Calculated properties

CaAs2O6 [P-31m]
functional: r2SCAN, harmonic, at constant volume
isochoric heat capacity at 298 K from r2SCAN harmonic lattice dynamics: 154.8 J/(mol K)

Cs3Bi4 [Immm]
functional: r2SCAN, harmonic, at constant volume
isochoric heat capacity at 298 K from r2SCAN harmonic lattice dynamics: 173.6 J/(mol K)

Pt4NaGe2 [P42/mnm]
functional: r2SCAN, harmonic, at constant volume
isochoric heat capacity at 298 K from r2SCAN harmonic lattice dynamics: 167.3 J/(mol K)

Zn3PtBa4 [Pmm2]
functional: r2SCAN, harmonic, at constant volume
isochoric heat capacity at 298 K from r2SCAN harmonic lattice dynamics: 196.8 J/(mol K)

ordered Cd0.8Zn0.2Te [R3m], element: Te
functional: r2SCAN+rVV10, harmonic, at constant volume
isochoric heat capacity at 298 K from r2SCAN harmonic lattice dynamics: 48.6 J/(mol K)

gamma-MoC [P-6m2]
functional: r2SCAN, harmonic, at constant volume
isochoric heat capacity at 298 K from r2SCAN harmonic lattice dynamics: 34.4 J/(mol K)
lab value: MoC (phase not stated): heat capacity 30.9 J/(mol K) (298.15 K)

Ni2SmSi2 [I4/mmm]
functional: r2SCAN, harmonic, at constant volume
isochoric heat capacity at 298 K from r2SCAN harmonic lattice dynamics: 112.0 J/(mol K)

Be8Ni4Co [I4/mmm]
functional: r2SCAN, harmonic, at constant volume
isochoric heat capacity at 298 K from r2SCAN harmonic lattice dynamics: 240 J/(mol K)